DFT results

| crystal | symmetry | case | method | lowest zone-center optical phonon frequency (negative if imaginary) [cm⁻¹] |
|---|---|---|---|---|
| Sr6Ag3AlSn2 | C2 | uniaxial [001] strain of +2% | r2SCAN | 30.61 |